| Crystal | Symmetry | Theory | Result |
|---|---|---|---|
| Sn3SrTe4 | R-3m, No. 166 | r²SCAN+rVV10 | volume of the conventional unit cell (hexagonal axes, 48 atoms) 1592 Å³ |
| Ni3PdGe2 | P4mm, No. 99 | DFT-LDA | conventional cell volume 73.95 Å³; number of formula units Z 1; volume per atom 12.33 Å³ |